[PET-OMAD-S (machine-learned potential)] rutile-type ZrO2 (space group P42/mnm): unit cell volume = 76.20 Å³, number of formula units Z = 2, volume per atom = 12.70 Å³
[r²SCAN] monoclinic KLiPO3F·H2O (space group P2_1/c, monoclinic): unit cell volume (Z = 4) = 469.6 Å³, volume per atom = 11.74 Å³
[DFT-LDA] K2CdF2I2 (space group P4/mmm): unit cell volume (Z = 1) = 190.4 Å³, volume per atom = 27.20 Å³
[r²SCAN] V3Ni7 (space group C2/m): unit cell volume = 222.4 Å³, number of atoms in the cell = 20
[r²SCAN] orthorhombic CaMnOSe (space group Pca2_1, orthorhombic): unit cell volume (16 atoms) = 314.6 Å³
[r²SCAN] rhombohedral Tl2Pb3Se4 (space group R-3m, rhombohedral): unit cell volume (hexagonal axes, Z = 3) = 837.3 Å³
[rVV10] trigonal Zn2MnI6 (space group P-31m, trigonal): unit cell volume (9 atoms) = 296.8 Å³
[DFT-LDA] tetragonal CuAgAl2Te4 (space group I-4, tetragonal): unit cell volume = 438.2 Å³, number of formula units Z = 2, volume per atom = 27.39 Å³
[r²SCAN] trigonal Lu2CuAl3 (space group P3m1, trigonal): unit cell volume (Z = 1) = 115.5 Å³, volume per atom = 19.25 Å³
[GGA-PBEsol] zinc-blende CdSe (space group F-43m, cubic): unit cell volume = 224.9 Å³, number of formula units Z = 4
[r²SCAN] rhombohedral Sb2Te3 (space group R-3m, rhombohedral): unit cell volume (hexagonal axes, 15 atoms) = 513.0 Å³, volume per atom = 34.20 Å³
[MS-PBEl] hexagonal BaSe (space group P6_3/mmc, hexagonal): unit cell volume = 148.1 Å³, number of formula units Z = 2
[r²SCAN] TiTa2NbC4 (space group Pmm2): unit cell volume (Z = 1) = 87.40 Å³
[PBE+D3(BJ)] BiSbTe3 (space group P2/m): unit cell volume (Z = 2) = 326.5 Å³
[HSE] Li2VO2 (space group P-3m1): unit cell volume = 43.30 Å³, number of formula units Z = 1
[r²SCAN] NiAs-type PtSb (space group P6_3/mmc, hexagonal): unit cell volume = 83.60 Å³, number of atoms in the cell = 4, volume per atom = 20.90 Å³